Crystal  Symmetry  Functional  Remark  Net moment [μB per formula unit]
monoclinic Fe$_{2}$GaB$_{2}$  P2/m, No. 10  DFT-HSE06  another spin order may be lower  3.43
TlCuMnTe2  I-4m2  r²SCAN+rVV10  -  0.00
tetragonal Cu$_{2}$GaBO$_{4}$  I$\bar{4}$, No. 82  DFT-r2SCAN  -  0.00
rhombohedral Co2GaTaS6  R-3m  r²SCAN+rVV10  the magnetic order is undecided  0.70
Rb2CaNiF6  R-3m  DFT-r2SCAN  another spin order may be lower  2.0
trigonal FePdTeO$_{6}$  P312, No. 149  r²SCAN+U  -  0.00
orthorhombic Sr$_{8}$PbCu$_{7}$F$_{32}$  Immm, No. 71  r²SCANh  the magnetic order is undecided  1.00
orthorhombic VCu$_{5}$  Cmmm, No. 65  DFT-r2SCAN  another spin order may be lower  2.69
CaTlInSb2  R-3m  r²SCAN+rVV10  -  0.00
tetragonal Zn$_{2}$PtO$_{4}$  P4$_{1}$22, No. 91  DFT-r2SCAN  -  0.00
Ti16Ga7C8Br  P-6m2  DFT-r2SCAN  -  0.00
Mn2NiAl3  P4/mmm  DFT-r2SCAN  other calculations of this phase find no net moment  5.33
rhombohedral K$_{6}$PuBr$_{8}$  R$\bar{3}$, No. 148  r²SCAN+rVV10  -  6.0
VPtSe4  C2/m  MS2  another spin order may be lower  1.30
tetragonal Al$_{4}$CON$_{2}$  I$\bar{4}$2m, No. 121  r²SCAN+rVV10  -  0.00
Li2MgF4  P4122  r²SCAN+rVV10  -  0.00